Q: What does r2SCAN give for Sc4NiRu in P4/mmm?
A: The EFG tensor eigenvalue V$_{zz}$ for Ru is 8.71 ×10²¹ V/m², the η of the EFG at Ru is 0.00, the abs(C$_Q$) for Ru is 96.9 MHz and the position of the highest-frequency peak in the ruthenium NQR spectrum is 29.1 MHz.

Q: What does r2SCAN give for Al$_5$As$_3$Bi$_2$ in R3m?
A: The theoretical density is 4.903 g/cc, the mean NN distance is 2.518 Å, the a is 4.201 Å, the lattice parameter c is 51.70 Å and the mean distance between the bismuth site and the 4 closest atoms is 2.673 Å.

Task: estimate the r2SCAN result for Y2WC2 in P42/mnm.
Answer: Im ε$_{inter}$ at ħω = 0.5 eV 35, Im ε$_{inter}$ at ħω = 0.75 eV 23, Im ε$_{inter}$ at ħω = 1 eV 30, Im ε$_{inter}$ at ħω = 1.25 eV 20, Im ε$_{inter}$ at ħω = 1.5 eV 17 and Im ε$_{inter}$ at ħω = 2 eV 14

Task: estimate the r2SCAN+rVV10 result for C$_{14}$H$_{18}$Br$_4$GeN$_2$ in Cmce.
Answer: number of electrons in occupied 4p states per Ge atom 1.5, centre of gravity of the occupied Ge 4p states with respect to the top of the valence band -3.87 eV, number of electrons in occupied 2p states per C atom 2.8, centre of gravity of the occupied C 2p states with respect to the top of the valence band -4.83 eV, number of electrons in occupied 4p states per Br atom 5.4 and centre of gravity of the occupied Br 4p states with respect to the top of the valence band -1.38 eV